Q: What does MPB, on r²SCAN with the gap of HSE06 give for cubic Mg<sub>2</sub>Ge<sub>3</sub>O<sub>8</sub> (P4<sub>3</sub>32, no. 212)?
A: The minimum waveguide pitch (two guides, λ = 532 nm) is 1406 nm.

Q: What does r²SCAN+rVV10 give for LaAlO<sub>3</sub>(110) [Pm-3m] covered by Sr<sub>3</sub>SnO(110) [Pm-3m]?
A: The minimum distance across the interface d<sub>min</sub> is 2.45 Å and the interfacial dipole shift is -1.06 eV.

Task: estimate the BEEF-vdW result for a (001)-oriented monoclinic Ta<sub>10</sub>W surface (C2/m, no. 12) (thickness t = 18.5 Å).
Answer: calculated E<sub>g</sub> 0.0 eV

Q: What does optPBE-vdW give for monoclinic HfSn<sub>2</sub>TiS<sub>8</sub> (C2/m, no. 12) ((001) in-plane biaxial strain of +2.4%)?
A: The E<sub>strain</sub> is 6.858 meV per atom and the average in-plane normal stress (+ tensile, − compressive) is 1.977 GPa.

Q: What does r²SCAN+DMFT at 600 K with a fixed double counting give for SrMnSb2 (P4/nmm) (remark: with mostly assumed scattering, and sensitive to the k-mesh)?
A: The thermoelectric power factor S²σ of the paramagnetic phase at 600 K from DMFT is 3.8 μW/(cm K²).

Q: What does DFT (r2SCAN) give for tetragonal HfTi<sub>2</sub>Pd<sub>9</sub> (P4/mmm, no. 123)?
A: The Pd–Pd nearest-neighbor distance is 2.75 Å, the shortest Ti–Pd bond length is 2.75 Å and the shortest Hf–Pd bond length is 2.78 Å.

Q: What does DFT (r2SCAN) give for cubic ZrCuAuIn (F-43m, no. 216)?
A: The mean Zr Bader volume is 14.3 Å³, the mean Cu Bader volume is 16.2 Å³, the mean Au Bader volume is 23.2 Å³ and the mean In Bader volume is 18.2 Å³.

Q: What does DFT (r2SCAN) give for tetragonal Sc<sub>2</sub>AsP (P4/mmm, no. 123)?
A: The arsenic electric field gradient (V<sub>zz</sub>) is -0.16 ×10²¹ V/m², the asymmetry parameter of the electric field gradient at As is 0.00, the magnitude of C<sub>Q</sub>(As) is 1.18 MHz, the highest NQR transition frequency for As is 0.592 MHz, the phosphorus electric field gradient (V<sub>zz</sub>) is 0.05 ×10²¹ V/m² and the asymmetry parameter of the electric field gradient at P is 0.00.

Task: estimate the r²SCAN+rVV10 with HSE06 band edges result for Tb on Sr's site in Sr2TbAlSe5 (Cmc21) (site 4a at 0 0.12 0.36, in the growth that favours it most) (remark: further charges may be stable).
Answer: defect formation enthalpy with the Fermi energy at midgap -0.19 eV

Task: estimate the DFT (r2SCAN) result for rhombohedral Y<sub>16</sub>Mg<sub>3</sub>Pd<sub>4</sub>Al (R3m, no. 160).
Answer: plasma energy 1.22 eV, rms Fermi velocity ⟨v_F²⟩^(1/2) 1.32 ×10⁵ m/s, bulk resistivity × electron mean free path 49.2 ×10⁻¹⁶ Ω m², lowest free-carrier plasma energy 1.17 eV, Drude plasma energy (maximum over directions) 1.25 eV and ρλ along the most favorable axis 47.4 ×10⁻¹⁶ Ω m²

Task: estimate the r²SCAN+rVV10 result for monoclinic SbBr (P2<sub>1</sub>/m, no. 11).
Answer: shear modulus G 6 GPa and elastic modulus 15 GPa

Task: estimate the DFT (r2SCAN) result for orthorhombic SrCaAu (Pnma, no. 62).
Answer: optical absorption per unit volume of a small spherical particle in water between 400 and 700 nm 53 μm²/μm³ and optical absorption per unit volume of a small spherical particle in water between 700 and 1350 nm 6.4 μm²/μm³